Calculated properties

Compound; Symmetry; Method; Result
ordered PdIn0.75Al0.25; P4/mmm, tetragonal; DFT-r2SCAN; "Bader volume averaged over Pd sites 19.3 Å³; Bader volume averaged over In sites 16.4 Å³; Bader volume averaged over Al sites 6.8 Å³"
Ta3VCr7Al; P3m1, trigonal; DFT-r2SCAN; "Bader volume averaged over Ta sites 15.7 Å³; Bader volume averaged over V sites 11.8 Å³; Bader volume averaged over Cr sites 13.3 Å³; Bader volume averaged over Al sites 10.7 Å³"
calcium yttrium oxoborate (Ca4YO(BO3)3); Cm, monoclinic; DFT-r2SCAN; "Bader volume averaged over Ca sites 11.8 Å³; Bader volume averaged over Y sites 12.8 Å³; Bader volume averaged over B sites 1.6 Å³; Bader volume averaged over O sites 15.8 Å³"
CuSe2; P63/mmc; DFT-r2SCAN; "Bader volume averaged over Cu sites 12.3 Å³; Bader volume averaged over Se sites 24.9 Å³"
Mg2IrAu; Fm-3m, cubic; DFT-r2SCAN; "Bader volume averaged over Mg sites 5.1 Å³; Bader volume averaged over Ir sites 27.6 Å³; Bader volume averaged over Au sites 25.4 Å³"
AuGaTe; P21/c, monoclinic; r2SCAN+rVV10; "Bader volume averaged over Au sites 27.0 Å³; Bader volume averaged over Ga sites 16.4 Å³; Bader volume averaged over Te sites 31.6 Å³"
CaYPdCu; Amm2; DFT-r2SCAN; "Bader volume averaged over Ca sites 14.6 Å³; Bader volume averaged over Y sites 18.2 Å³; Bader volume averaged over Pd sites 31.1 Å³; Bader volume averaged over Cu sites 26.7 Å³"
La2PdSn3; Cm, monoclinic; DFT-r2SCAN; "Bader volume averaged over La sites 24.5 Å³; Bader volume averaged over Pd sites 24.5 Å³; Bader volume averaged over Sn sites 29.0 Å³"
Sc6Mg5Al; Cmmm, orthorhombic; DFT-r2SCAN; "Bader volume averaged over Sc sites 16.9 Å³; Bader volume averaged over Mg sites 24.2 Å³; Bader volume averaged over Al sites 44.1 Å³"
AgB3O5; Pna21, orthorhombic; DFT-r2SCAN; "Bader volume averaged over Ag sites 17.8 Å³; Bader volume averaged over B sites 1.3 Å³; Bader volume averaged over O sites 12.4 Å³"
Ru2Pt; I4/mmm; DFT-r2SCAN; "Bader volume averaged over Ru sites 13.2 Å³; Bader volume averaged over Pt sites 16.0 Å³"
C6H7NS; Pc; r2SCAN+rVV10; "Bader volume averaged over C sites 11.0 Å³; Bader volume averaged over H sites 5.1 Å³; Bader volume averaged over N sites 14.1 Å³; Bader volume averaged over S sites 31.5 Å³"
IrSi3As2; P1, triclinic; DFT-r2SCAN; "Bader volume averaged over Ir sites 22.5 Å³; Bader volume averaged over Si sites 13.1 Å³; Bader volume averaged over As sites 23.3 Å³"
CeAsOSe2; P21/m, monoclinic; DFT-r2SCAN; "Bader volume averaged over Ce sites 18.2 Å³; Bader volume averaged over As sites 21.0 Å³; Bader volume averaged over O sites 12.2 Å³; Bader volume averaged over Se sites 29.9 Å³"
ordered VSe0.5S1.5; Pm, monoclinic; r2SCAN+rVV10; "Bader volume averaged over V sites 8.9 Å³; Bader volume averaged over Se sites 24.7 Å³; Bader volume averaged over S sites 22.5 Å³"
K4YNp3O12; C2/m, monoclinic; r2SCAN+U; "Bader volume averaged over K sites 18.2 Å³; Bader volume averaged over Y sites 12.6 Å³; Bader volume averaged over Np sites 14.2 Å³; Bader volume averaged over O sites 15.2 Å³"
MgCu8Zn2; Immm, orthorhombic; DFT-r2SCAN; "Bader volume averaged over Mg sites 5.7 Å³; Bader volume averaged over Cu sites 13.6 Å³; Bader volume averaged over Zn sites 13.0 Å³"
CaTeO3·H2O; P21/c, monoclinic; r2SCAN+rVV10; "Bader volume averaged over Ca sites 11.8 Å³; Bader volume averaged over H sites 1.5 Å³; Bader volume averaged over Te sites 19.7 Å³; Bader volume averaged over O sites 15.9 Å³"
C9H3Cl4NO2; P212121, orthorhombic; r2SCAN+rVV10; "Bader volume averaged over C sites 8.3 Å³; Bader volume averaged over H sites 5.6 Å³; Bader volume averaged over O sites 17.6 Å³; Bader volume averaged over N sites 15.4 Å³; Bader volume averaged over Cl sites 29.4 Å³"
SmSF; P4/nmm, tetragonal; DFT-r2SCAN; "Bader volume averaged over Sm sites 15.7 Å³; Bader volume averaged over S sites 24.5 Å³; Bader volume averaged over F sites 11.5 Å³"
BaCuSi2P3; P21/m, monoclinic; DFT-r2SCAN; "Bader volume averaged over Ba sites 27.4 Å³; Bader volume averaged over Cu sites 14.4 Å³; Bader volume averaged over Si sites 10.8 Å³; Bader volume averaged over P sites 29.8 Å³"
InCr5S8; P1; DFT-r2SCAN; "Bader volume averaged over In sites 27.9 Å³; Bader volume averaged over Cr sites 9.5 Å³; Bader volume averaged over S sites 22.8 Å³"
Sc4Mg3; I4/mmm, tetragonal; DFT-r2SCAN; "Bader volume averaged over Sc sites 20.0 Å³; Bader volume averaged over Mg sites 26.4 Å³"
NaMoO(P2O7); P212121, orthorhombic; r2SCAN+U; "Bader volume averaged over Na sites 9.5 Å³; Bader volume averaged over Mo sites 9.7 Å³; Bader volume averaged over P sites 2.8 Å³; Bader volume averaged over O sites 16.1 Å³"
C20H22N8Pd; P-1, triclinic; r2SCAN+rVV10; "Bader volume averaged over Pd sites 17.3 Å³; Bader volume averaged over C sites 9.2 Å³; Bader volume averaged over N sites 13.4 Å³; Bader volume averaged over H sites 6.7 Å³"
TcO(SO4); C2/c; DFT-r2SCAN; "Bader volume averaged over Tc sites 11.0 Å³; Bader volume averaged over S sites 3.4 Å³; Bader volume averaged over O sites 14.3 Å³"
LaNi4Ge2; R-3m, rhombohedral; DFT-r2SCAN; "Bader volume averaged over La sites 22.6 Å³; Bader volume averaged over Ni sites 12.3 Å³; Bader volume averaged over Ge sites 18.0 Å³"
C26H26Br2N4O2; P-1; r2SCAN+rVV10; "Bader volume averaged over C sites 9.2 Å³; Bader volume averaged over H sites 6.7 Å³; Bader volume averaged over O sites 17.5 Å³; Bader volume averaged over N sites 13.5 Å³; Bader volume averaged over Br sites 35.8 Å³"
MgRh3C; Pm-3m; DFT-r2SCAN; "Bader volume averaged over Mg sites 5.5 Å³; Bader volume averaged over Rh sites 17.7 Å³; Bader volume averaged over C sites 7.1 Å³"
DyMgSn; I4/mmm, tetragonal; DFT-r2SCAN; "Bader volume averaged over Dy sites 20.0 Å³; Bader volume averaged over Mg sites 10.5 Å³; Bader volume averaged over Sn sites 45.2 Å³"
Ti3Nb3Ir2; R32, rhombohedral; DFT-r2SCAN; "Bader volume averaged over Ti sites 10.4 Å³; Bader volume averaged over Nb sites 16.0 Å³; Bader volume averaged over Ir sites 25.4 Å³"
Sr2Ge3; Cmcm, orthorhombic; DFT-r2SCAN; "Bader volume averaged over Sr sites 21.0 Å³; Bader volume averaged over Ge sites 31.3 Å³"